Computed values

formula  space group  system  theory  remark  result
orthorhombic BaPdS2  Cmcm  hole transport  r2SCAN+SOC  The undoped crystal's own electrons and holes change the coefficient by 10 μV/K or more up to 10¹⁸ per cm³ at 300 K, up to 10¹⁹ at 600 K and up to 10²⁰ at 900 K, and the second set's often at heavier doping and lower temperature too. Those values, of which some even have their sign reversed, hang on the gap, and on giving electrons and holes the same relaxation time. r2SCAN usually makes a gap too narrow. HSE06 gives these bands a gap of 1.19 eV  600 K Seebeck coefficient when doped to 1e+18 carriers per cubic centimeter -93 μV K⁻¹; 600 K Seebeck coefficient when doped to 1e+19 carriers per cubic centimeter 152 μV K⁻¹; 600 K Seebeck coefficient when doped to 1e+20 carriers per cubic centimeter 311 μV K⁻¹; 600 K Seebeck coefficient when doped to 1e+21 carriers per cubic centimeter 125 μV K⁻¹
tetragonal BiF5  I4/m  hole transport  r2SCAN+SOC  The holes are so heavy that they may hop rather than move in bands, which the calculation assumes  600 K Seebeck coefficient when doped to 1e+18 carriers per cubic centimeter 900 μV K⁻¹; 600 K Seebeck coefficient when doped to 1e+19 carriers per cubic centimeter 702 μV K⁻¹; 600 K Seebeck coefficient when doped to 1e+20 carriers per cubic centimeter 504 μV K⁻¹; 600 K Seebeck coefficient when doped to 1e+21 carriers per cubic centimeter 306 μV K⁻¹
rhombohedral BaHf(BO3)2  R-3c  CB electrons  HSE06+SOC  -  600 K Seebeck coefficient when doped to 1e+18 carriers per cubic centimeter -612 μV K⁻¹; 600 K Seebeck coefficient when doped to 1e+19 carriers per cubic centimeter -414 μV K⁻¹; 600 K Seebeck coefficient when doped to 1e+20 carriers per cubic centimeter -223 μV K⁻¹; 600 K Seebeck coefficient when doped to 1e+21 carriers per cubic centimeter -75 μV K⁻¹
Sc4O4Se3  Amm2  holes  HSE06+SOC  -  600 K Seebeck coefficient when doped to 1e+18 carriers per cubic centimeter 624 μV K⁻¹; 600 K Seebeck coefficient when doped to 1e+19 carriers per cubic centimeter 426 μV K⁻¹; 600 K Seebeck coefficient when doped to 1e+20 carriers per cubic centimeter 230 μV K⁻¹
trigonal GeSi7O16  P3_121  hole transport  HSE06+SOC  The holes are so heavy that they may hop rather than move in bands, which the calculation assumes  600 K Seebeck coefficient when doped to 1e+18 carriers per cubic centimeter 841 μV K⁻¹; 600 K Seebeck coefficient when doped to 1e+19 carriers per cubic centimeter 642 μV K⁻¹; 600 K Seebeck coefficient when doped to 1e+20 carriers per cubic centimeter 444 μV K⁻¹; 600 K Seebeck coefficient when doped to 1e+21 carriers per cubic centimeter 251 μV K⁻¹
orthorhombic ErPdP  Pnma  hole transport  r2SCAN+SOC  The undoped crystal's own electrons and holes change the coefficient by 10 μV/K or more up to 10¹⁹ per cm³ at 300 K, up to 10²⁰ at 600 K and up to 10²⁰ at 900 K, and the second set's often at heavier doping and lower temperature too. Those values, of which some even have their sign reversed, hang on the overlap, and on giving electrons and holes the same relaxation time. r2SCAN can close a real gap. In the DFT code and without spin-orbit coupling, HSE06 gives these bands no gap  600 K Seebeck coefficient when doped to 1e+18 carriers per cubic centimeter -26 μV K⁻¹; 600 K Seebeck coefficient when doped to 1e+19 carriers per cubic centimeter -14 μV K⁻¹; 600 K Seebeck coefficient when doped to 1e+20 carriers per cubic centimeter 58 μV K⁻¹; 600 K Seebeck coefficient when doped to 1e+21 carriers per cubic centimeter 26 μV K⁻¹
KSbO2  C2/c  holes  r2SCAN+SOC  -  600 K Seebeck coefficient when doped to 1e+18 carriers per cubic centimeter 757 μV K⁻¹; 600 K Seebeck coefficient when doped to 1e+19 carriers per cubic centimeter 559 μV K⁻¹; 600 K Seebeck coefficient when doped to 1e+20 carriers per cubic centimeter 361 μV K⁻¹; 600 K Seebeck coefficient when doped to 1e+21 carriers per cubic centimeter 170 μV K⁻¹
hexagonal ScF3  P6/mmm  hole transport  r2SCAN+SOC  -  600 K Seebeck coefficient when doped to 1e+18 carriers per cubic centimeter 834 μV K⁻¹; 600 K Seebeck coefficient when doped to 1e+19 carriers per cubic centimeter 636 μV K⁻¹; 600 K Seebeck coefficient when doped to 1e+20 carriers per cubic centimeter 438 μV K⁻¹; 600 K Seebeck coefficient when doped to 1e+21 carriers per cubic centimeter 239 μV K⁻¹
orthorhombic SrCeO3  -  CB electrons  r2SCAN+SOC  The electrons are so heavy that they may hop rather than move in bands, which the calculation assumes  600 K Seebeck coefficient when doped to 1e+18 carriers per cubic centimeter -939 μV K⁻¹; 600 K Seebeck coefficient when doped to 1e+19 carriers per cubic centimeter -741 μV K⁻¹; 600 K Seebeck coefficient when doped to 1e+20 carriers per cubic centimeter -542 μV K⁻¹; 600 K Seebeck coefficient when doped to 1e+21 carriers per cubic centimeter -347 μV K⁻¹
tetragonal Cu4CdZnSn2S8  P-42m  CB electrons  r2SCAN+SOC  The undoped crystal's own electrons and holes change the coefficient by 10 μV/K or more up to 10¹⁸ per cm³ at 600 K and up to 10¹⁹ at 900 K, and the second set's often at heavier doping and lower temperature too. Those values hang on the gap, and on giving electrons and holes the same relaxation time. r2SCAN usually makes a gap too narrow. HSE06 gives these bands a gap of 1.13 eV  600 K Seebeck coefficient when doped to 1e+18 carriers per cubic centimeter -205 μV K⁻¹; 600 K Seebeck coefficient when doped to 1e+19 carriers per cubic centimeter -143 μV K⁻¹; 600 K Seebeck coefficient when doped to 1e+20 carriers per cubic centimeter -70 μV K⁻¹
tetragonal BaZnTiSe4  P4/nbm  CB electrons  r2SCAN+SOC  -  600 K Seebeck coefficient when doped to 1e+18 carriers per cubic centimeter -715 μV K⁻¹; 600 K Seebeck coefficient when doped to 1e+19 carriers per cubic centimeter -517 μV K⁻¹; 600 K Seebeck coefficient when doped to 1e+20 carriers per cubic centimeter -326 μV K⁻¹; 600 K Seebeck coefficient when doped to 1e+21 carriers per cubic centimeter -161 μV K⁻¹
InAl(BO3)2  R-3  holes  HSE06+SOC  -  600 K Seebeck coefficient when doped to 1e+18 carriers per cubic centimeter 862 μV K⁻¹; 600 K Seebeck coefficient when doped to 1e+19 carriers per cubic centimeter 664 μV K⁻¹; 600 K Seebeck coefficient when doped to 1e+20 carriers per cubic centimeter 466 μV K⁻¹; 600 K Seebeck coefficient when doped to 1e+21 carriers per cubic centimeter 269 μV K⁻¹
orthorhombic BaAl2Te4  Cccm  hole transport  HSE06+SOC  -  600 K Seebeck coefficient when doped to 1e+18 carriers per cubic centimeter 616 μV K⁻¹; 600 K Seebeck coefficient when doped to 1e+19 carriers per cubic centimeter 418 μV K⁻¹; 600 K Seebeck coefficient when doped to 1e+20 carriers per cubic centimeter 231 μV K⁻¹; 600 K Seebeck coefficient when doped to 1e+21 carriers per cubic centimeter 81 μV K⁻¹
tetragonal TlSn2Br5  I4/mcm  CB electrons  HSE06+SOC  -  600 K Seebeck coefficient when doped to 1e+18 carriers per cubic centimeter -573 μV K⁻¹; 600 K Seebeck coefficient when doped to 1e+19 carriers per cubic centimeter -376 μV K⁻¹; 600 K Seebeck coefficient when doped to 1e+20 carriers per cubic centimeter -188 μV K⁻¹; 600 K Seebeck coefficient when doped to 1e+21 carriers per cubic centimeter -77 μV K⁻¹
Janus SnSeS  P3m1  electrons  r2SCAN+SOC  The undoped crystal's own electrons and holes change the coefficient by 10 μV/K or more up to 10¹⁸ per cm³ at 900 K, and the second set's often at heavier doping and lower temperature too. Those values hang on the gap, and on giving electrons and holes the same relaxation time. r2SCAN usually makes a gap too narrow. HSE06 gives these bands a gap of 1.48 eV  600 K Seebeck coefficient when doped to 1e+18 carriers per cubic centimeter -636 μV K⁻¹; 600 K Seebeck coefficient when doped to 1e+19 carriers per cubic centimeter -438 μV K⁻¹; 600 K Seebeck coefficient when doped to 1e+20 carriers per cubic centimeter -244 μV K⁻¹; 600 K Seebeck coefficient when doped to 1e+21 carriers per cubic centimeter -81 μV K⁻¹
orthorhombic Rb2Pt3S4  Fmmm  CB electrons  HSE06+SOC  -  600 K Seebeck coefficient when doped to 1e+18 carriers per cubic centimeter -695 μV K⁻¹; 600 K Seebeck coefficient when doped to 1e+19 carriers per cubic centimeter -497 μV K⁻¹; 600 K Seebeck coefficient when doped to 1e+20 carriers per cubic centimeter -303 μV K⁻¹; 600 K Seebeck coefficient when doped to 1e+21 carriers per cubic centimeter -122 μV K⁻¹
trigonal SrPdTeO6  P312  CB electrons  r2SCAN+SOC  -  600 K Seebeck coefficient when doped to 1e+18 carriers per cubic centimeter -778 μV K⁻¹; 600 K Seebeck coefficient when doped to 1e+19 carriers per cubic centimeter -580 μV K⁻¹; 600 K Seebeck coefficient when doped to 1e+20 carriers per cubic centimeter -382 μV K⁻¹; 600 K Seebeck coefficient when doped to 1e+21 carriers per cubic centimeter -190 μV K⁻¹
trigonal Li2SrSiO4  P3_121  hole transport  r2SCAN+SOC  The holes are so heavy that they may hop rather than move in bands, which the calculation assumes  600 K Seebeck coefficient when doped to 1e+18 carriers per cubic centimeter 834 μV K⁻¹; 600 K Seebeck coefficient when doped to 1e+19 carriers per cubic centimeter 635 μV K⁻¹; 600 K Seebeck coefficient when doped to 1e+20 carriers per cubic centimeter 438 μV K⁻¹; 600 K Seebeck coefficient when doped to 1e+21 carriers per cubic centimeter 245 μV K⁻¹
β′-Mg9Si5  -  CB electrons  r2SCAN+SOC  The undoped crystal's own electrons and holes change the coefficient by 10 μV/K or more up to 10¹⁹ per cm³ at 300 K, up to 10²⁰ at 600 K and up to 10²⁰ at 900 K, and the second set's often at heavier doping and lower temperature too. Those values hang on the gap, and on giving electrons and holes the same relaxation time. r2SCAN usually makes a gap too narrow. HSE06 gives these bands a gap of 0.17 eV  600 K Seebeck coefficient when doped to 1e+18 carriers per cubic centimeter -49 μV K⁻¹; 600 K Seebeck coefficient when doped to 1e+19 carriers per cubic centimeter -107 μV K⁻¹; 600 K Seebeck coefficient when doped to 1e+20 carriers per cubic centimeter -174 μV K⁻¹; 600 K Seebeck coefficient when doped to 1e+21 carriers per cubic centimeter -61 μV K⁻¹
monoclinic GeAsP  P2_1  CB electrons  r2SCAN+SOC  The undoped crystal's own electrons and holes change the coefficient by 10 μV/K or more up to 10¹⁸ per cm³ at 900 K, and the second set's often at heavier doping and lower temperature too. Those values hang on the gap, and on giving electrons and holes the same relaxation time. r2SCAN usually makes a gap too narrow. HSE06 gives these bands a gap of 1.42 eV  600 K Seebeck coefficient when doped to 1e+18 carriers per cubic centimeter -543 μV K⁻¹; 600 K Seebeck coefficient when doped to 1e+19 carriers per cubic centimeter -346 μV K⁻¹; 600 K Seebeck coefficient when doped to 1e+20 carriers per cubic centimeter -166 μV K⁻¹; 600 K Seebeck coefficient when doped to 1e+21 carriers per cubic centimeter -66 μV K⁻¹
orthorhombic Cs3AuGe4  Pmmn  CB electrons  r2SCAN+SOC  The undoped crystal's own electrons and holes change the coefficient by 10 μV/K or more up to 10¹⁸ per cm³ at 900 K, and the second set's often at heavier doping and lower temperature too. Those values hang on the gap, and on giving electrons and holes the same relaxation time. r2SCAN usually makes a gap too narrow. HSE06 gives these bands a gap of 1.24 eV  600 K Seebeck coefficient when doped to 1e+18 carriers per cubic centimeter -599 μV K⁻¹; 600 K Seebeck coefficient when doped to 1e+19 carriers per cubic centimeter -401 μV K⁻¹; 600 K Seebeck coefficient when doped to 1e+20 carriers per cubic centimeter -209 μV K⁻¹; 600 K Seebeck coefficient when doped to 1e+21 carriers per cubic centimeter -64 μV K⁻¹
tetragonal Zn2SnSiP4  I-4  hole transport  r2SCAN+SOC  -  600 K Seebeck coefficient when doped to 1e+18 carriers per cubic centimeter 649 μV K⁻¹; 600 K Seebeck coefficient when doped to 1e+19 carriers per cubic centimeter 451 μV K⁻¹; 600 K Seebeck coefficient when doped to 1e+20 carriers per cubic centimeter 261 μV K⁻¹; 600 K Seebeck coefficient when doped to 1e+21 carriers per cubic centimeter 98 μV K⁻¹
monoclinic HoP5  P2_1/m  CB electrons  r2SCAN+SOC  The undoped crystal's own electrons and holes change the coefficient by 10 μV/K or more up to 10¹⁹ per cm³ at 600 K and up to 10¹⁹ at 900 K, and the second set's often at heavier doping and lower temperature too. Those values hang on the gap, and on giving electrons and holes the same relaxation time. r2SCAN usually makes a gap too narrow. In the DFT code and without spin-orbit coupling, HSE06 gives these bands a gap of 0.67 eV  600 K Seebeck coefficient when doped to 1e+18 carriers per cubic centimeter -177 μV K⁻¹; 600 K Seebeck coefficient when doped to 1e+19 carriers per cubic centimeter -292 μV K⁻¹; 600 K Seebeck coefficient when doped to 1e+20 carriers per cubic centimeter -139 μV K⁻¹; 600 K Seebeck coefficient when doped to 1e+21 carriers per cubic centimeter -41 μV K⁻¹
orthorhombic TlHgCl3  Pnma  hole transport  HSE06+SOC  -  600 K Seebeck coefficient when doped to 1e+18 carriers per cubic centimeter 688 μV K⁻¹; 600 K Seebeck coefficient when doped to 1e+19 carriers per cubic centimeter 490 μV K⁻¹; 600 K Seebeck coefficient when doped to 1e+20 carriers per cubic centimeter 293 μV K⁻¹; 600 K Seebeck coefficient when doped to 1e+21 carriers per cubic centimeter 110 μV K⁻¹
tetragonal NdTeCl  P4/nmm  hole transport  r2SCAN+SOC  The undoped crystal's own electrons and holes change the coefficient by 10 μV/K or more up to 10¹⁸ per cm³ at 600 K and up to 10¹⁹ at 900 K, and the second set's often at heavier doping and lower temperature too. Those values hang on the gap, and on giving electrons and holes the same relaxation time. r2SCAN usually makes a gap too narrow. In the DFT code and without spin-orbit coupling, HSE06 gives these bands a gap of 1.00 eV  600 K Seebeck coefficient when doped to 1e+18 carriers per cubic centimeter 374 μV K⁻¹; 600 K Seebeck coefficient when doped to 1e+19 carriers per cubic centimeter 314 μV K⁻¹; 600 K Seebeck coefficient when doped to 1e+20 carriers per cubic centimeter 150 μV K⁻¹; 600 K Seebeck coefficient when doped to 1e+21 carriers per cubic centimeter 48 μV K⁻¹
orthorhombic Al2Se2S  Imm2  hole transport  r2SCAN+SOC  -  600 K Seebeck coefficient when doped to 1e+18 carriers per cubic centimeter 680 μV K⁻¹; 600 K Seebeck coefficient when doped to 1e+19 carriers per cubic centimeter 481 μV K⁻¹; 600 K Seebeck coefficient when doped to 1e+20 carriers per cubic centimeter 286 μV K⁻¹; 600 K Seebeck coefficient when doped to 1e+21 carriers per cubic centimeter 108 μV K⁻¹
monoclinic Sc4Te5S  C2/m  CB electrons  r2SCAN+SOC  The undoped crystal's own electrons and holes change the coefficient by 10 μV/K or more up to 10²⁰ per cm³ at 300 K, up to 10²¹ at 600 K and up to 10²¹ at 900 K, and the second set's often at heavier doping and lower temperature too. Those values, of which some even have their sign reversed, hang on the overlap, and on giving electrons and holes the same relaxation time. r2SCAN can close a real gap  600 K Seebeck coefficient when doped to 1e+21 carriers per cubic centimeter -33 μV K⁻¹
rhombohedral CaBi2ZrO6  R3  hole transport  HSE06+SOC  The holes are so heavy that they may hop rather than move in bands, which the calculation assumes  600 K Seebeck coefficient when doped to 1e+18 carriers per cubic centimeter 800 μV K⁻¹; 600 K Seebeck coefficient when doped to 1e+19 carriers per cubic centimeter 602 μV K⁻¹; 600 K Seebeck coefficient when doped to 1e+20 carriers per cubic centimeter 403 μV K⁻¹; 600 K Seebeck coefficient when doped to 1e+21 carriers per cubic centimeter 205 μV K⁻¹
rhombohedral Ag4SnP10  R3m  hole transport  r2SCAN+SOC  The undoped crystal's own electrons and holes change the coefficient by 10 μV/K or more up to 10²⁰ per cm³ at 300 K, up to 10²⁰ at 600 K and up to 10²⁰ at 900 K, and the second set's often at heavier doping and lower temperature too. Those values, of which some even have their sign reversed, hang on the overlap, and on giving electrons and holes the same relaxation time. r2SCAN can close a real gap. HSE06 gives these bands no gap  600 K Seebeck coefficient when doped to 1e+18 carriers per cubic centimeter 0 μV K⁻¹; 600 K Seebeck coefficient when doped to 1e+19 carriers per cubic centimeter 4 μV K⁻¹; 600 K Seebeck coefficient when doped to 1e+20 carriers per cubic centimeter 32 μV K⁻¹; 600 K Seebeck coefficient when doped to 1e+21 carriers per cubic centimeter 51 μV K⁻¹
monoclinic AgB4O6F  C2  hole transport  HSE06+SOC  The holes are so heavy that they may hop rather than move in bands, which the calculation assumes  600 K Seebeck coefficient when doped to 1e+18 carriers per cubic centimeter 841 μV K⁻¹; 600 K Seebeck coefficient when doped to 1e+19 carriers per cubic centimeter 642 μV K⁻¹; 600 K Seebeck coefficient when doped to 1e+20 carriers per cubic centimeter 444 μV K⁻¹; 600 K Seebeck coefficient when doped to 1e+21 carriers per cubic centimeter 242 μV K⁻¹
monoclinic SnW2O8  P2/c  CB electrons  r2SCAN+SOC  -  600 K Seebeck coefficient when doped to 1e+18 carriers per cubic centimeter -591 μV K⁻¹; 600 K Seebeck coefficient when doped to 1e+19 carriers per cubic centimeter -394 μV K⁻¹; 600 K Seebeck coefficient when doped to 1e+20 carriers per cubic centimeter -210 μV K⁻¹; 600 K Seebeck coefficient when doped to 1e+21 carriers per cubic centimeter -75 μV K⁻¹
orthorhombic Li7Sn2  Cmmm  CB electrons  r2SCAN+SOC  The undoped crystal's own electrons and holes change the coefficient by 10 μV/K or more up to 10²¹ per cm³ at 300 K, up to 10²¹ at 600 K and up to 10²¹ at 900 K, and the second set's often at heavier doping and lower temperature too. Those values hang on the overlap, and on giving electrons and holes the same relaxation time. r2SCAN can close a real gap. HSE06 gives these bands no gap  600 K Seebeck coefficient when doped to 1e+18 carriers per cubic centimeter -10 μV K⁻¹; 600 K Seebeck coefficient when doped to 1e+19 carriers per cubic centimeter -10 μV K⁻¹; 600 K Seebeck coefficient when doped to 1e+20 carriers per cubic centimeter -10 μV K⁻¹; 600 K Seebeck coefficient when doped to 1e+21 carriers per cubic centimeter -7 μV K⁻¹